formula  symmetry  theory  unit cell volume (hexagonal axes) [Å³]  number of atoms in the cell
O3SbY  R3m, no. 160  DFT-PBEsol  261.1  15